* BeZnS2 (space group Pmc21): PET-OMAD-S (machine-learned potential) frequency of the lowest Γ-point optical mode (negative values denote imaginary frequencies) 79.02 1/cm
* GaTlCl2F4 (space group C2/m, #12): r2SCAN frequency of the lowest Γ-point optical mode (negative values denote imaginary frequencies) 77.29 1/cm, average electronic part of the relative permittivity 3.194, directionally averaged long-wavelength refractive index 1.787
* CaRuSn (space group P4/nmm): HSE12s frequency of the lowest Γ-point optical mode (negative values denote imaginary frequencies) 109.9 1/cm
* ZnAg3V2 (space group P4/mmm, #123): PBEsol (remark: not the ground state; doubtful) frequency of the lowest Γ-point optical mode (negative values denote imaginary frequencies) 65.65 1/cm
* AgPbBi (space group C2/m): PBEsol (remark: doubtful: the cells may differ in a second way, such as a distortion that only some of them made, so their differences needn't come from the stated change) frequency of the lowest Γ-point optical mode (negative values denote imaginary frequencies) 35.27 1/cm
* Cu2ScInO2Te2 (space group P4mm, #99): PBEsol frequency of the lowest Γ-point optical mode (negative values denote imaginary frequencies) 33.14 1/cm
* ZnHfZr (space group I4mm, #107), on the lattice of ZrTiZn: r2SCAN frequency of the lowest Γ-point optical mode (negative values denote imaginary frequencies) 149.0 1/cm
* HgNO2 (mercurous nitrite) (space group P2_1/c, #14), at 1.5 GPa: rVV10 frequency of the lowest Γ-point optical mode (negative values denote imaginary frequencies) 18.43 1/cm
* Zr3Hf (space group Pmm2, #25): SOGGA frequency of the lowest Γ-point optical mode (negative values denote imaginary frequencies) 69.47 1/cm
* BeCdGe2As4 (space group I-4), +2% uniaxial strain along [001], other dimensions held: PET-OMat-S (machine-learned potential) frequency of the lowest Γ-point optical mode (negative values denote imaginary frequencies) 65.78 1/cm
* GaZn2LiSe4 (space group I-42m, #121): PBEsol frequency of the lowest Γ-point optical mode (negative values denote imaginary frequencies) 67.62 1/cm, average electronic part of the relative permittivity 6.722, directionally averaged long-wavelength refractive index 2.593
* Sn2TiZrC4 (space group P3m1, #156): PET-OMat-S (machine-learned potential) frequency of the lowest Γ-point optical mode (negative values denote imaginary frequencies) 54.85 1/cm
* VOCl2Br (space group C2/m, #12), on the lattice of TaOCl2Br: HSE06+D3(BJ) frequency of the lowest Γ-point optical mode (negative values denote imaginary frequencies) -778.2 1/cm
* Zr2Al (space group I4/mcm): r2SCAN frequency of the lowest Γ-point optical mode (negative values denote imaginary frequencies) 102.9 1/cm
* AuCo2Fe2Ti (space group Imm2, #44), +2% biaxial strain in the (001) plane: EAM (force field) frequency of the lowest Γ-point optical mode (negative values denote imaginary frequencies) 78.74 1/cm
* Co2Fe2Cr3 (space group Cm, #8): PET-OMat-S (machine-learned potential) frequency of the lowest Γ-point optical mode (negative values denote imaginary frequencies) 94.81 1/cm